DFT results

1. CoFePd₃ in P2₁/m: r²SCAN with spin–orbit coupling anisotropy constant K 0.93 MJ/m³, MAE 0.20 meV per magnetic atom, magnetocrystalline anisotropy field μ₀H_A 2.2 T, magnetic hardness parameter 1.03, theoretical (BH)_max 218 kJ/m³, magnetic polarization J (spin only) 1.05 T
2. NiPt₃ in Pnma: r²SCAN with spin–orbit coupling anisotropy constant K 3.64 MJ/m³, MAE 1.3 meV per magnetic atom, magnetocrystalline anisotropy field μ₀H_A 23 T, magnetic hardness parameter 5.47, theoretical (BH)_max 30 kJ/m³, magnetic polarization J (spin only) 0.39 T
3. Mn₃RhTi₄ in Pmmm: r²SCAN with spin–orbit coupling anisotropy constant K 0.17 MJ/m³, MAE 0.038 meV per magnetic atom, magnetic polarization J (spin only) 0.17 T
4. Ca₂F₇Sr in Cm: r²SCAN with spin–orbit coupling anisotropy constant K 0.022 MJ/m³, MAE 0.019 meV per magnetic atom, magnetic polarization J (spin only) 0.09 T